{"compound": "cubic Pt(111)/rhombohedral RbDyS2(0001) stack, coincidence cell 2", "method": "r²SCAN+rVV10", "remark": "this method failed a lab check: work of separation", "W_sep [J m⁻²]": 0.534}
{"compound": "cubic GdSb(100)/orthorhombic Sr2Nb2O7(010) stack", "method": "r²SCAN+rVV10", "remark": "this method failed a lab check: work of separation", "W_sep [J m⁻²]": 0.55}
{"compound": "tetragonal Cr5B3(101)/cubic ZnSe(110) stack", "method": "r²SCAN+rVV10", "remark": "this method failed a lab check: work of separation", "W_sep [J m⁻²]": 1.84}
{"compound": "cubic Ac(111)/cubic Cu(111) stack, coincidence cell 2", "method": "r²SCAN+rVV10", "W_sep [J m⁻²]": 2.58, "shortest film–substrate distance [Å]": 2.92, "work function of Ac minus that of Cu [eV]": -1.74}
{"compound": "cubic RbF(100)/cubic CaS(100) stack", "method": "r²SCAN+rVV10", "W_sep [J m⁻²]": 0.644, "shortest film–substrate distance [Å]": 2.56, "interfacial dipole shift [eV]": -2.70}
{"compound": "AgMg(110) deposited on GaN(10−10) (wurtzite type)", "method": "r²SCAN+rVV10", "remark": "this method failed its lab check", "W_sep [J m⁻²]": 1.59, "min(W_sep, 2γ_metal) [J m⁻²]": 1.59, "contact angle (CA) [°]": 63}
{"compound": "trigonal La2O2S(01-11)/orthorhombic SrHfO3(001) stack", "method": "r²SCAN+rVV10", "W_sep [J m⁻²]": 1.30, "shortest film–substrate distance [Å]": 2.03, "interfacial dipole shift [eV]": -0.79}
{"compound": "Be(0001) deposited on C(0001) (graphite structure)", "method": "r²SCAN+rVV10", "remark": "this method failed its lab check", "W_sep [J m⁻²]": 0.35, "min(W_sep, 2γ_metal) [J m⁻²]": 0.35, "contact angle (CA) [°]": 145}
{"compound": "trigonal SnS2(0001)/cubic CeO2(111) stack", "method": "r²SCAN+rVV10", "W_sep [J m⁻²]": 0.49, "shortest film–substrate distance [Å]": 3.22, "interfacial dipole shift [eV]": -0.29}
{"compound": "hexagonal Na3Sb(10-10)/trigonal Ge2As2Te5(0001) stack", "method": "r²SCAN+rVV10", "W_sep [J m⁻²]": 0.33, "shortest film–substrate distance [Å]": 3.02, "interfacial dipole shift [eV]": -1.41}
{"compound": "Fm-3m NaCl(100) on Pmc21 InGaN2(010) [wurtzite (10-10)]", "method": "r²SCAN+rVV10", "W_sep [J m⁻²]": 0.527, "shortest film–substrate distance [Å]": 2.46, "interfacial dipole shift [eV]": -0.766}
{"compound": "Au(001) deposited on N-terminated Ta2N(11−21) (ε-Fe2N type)", "method": "r²SCAN+rVV10", "W_sep [J m⁻²]": 1.92, "min(W_sep, 2γ_metal) [J m⁻²]": 1.92, "contact angle (CA) [°]": 68, "equilibrium interfacial distance d0 [Å]": 1.73}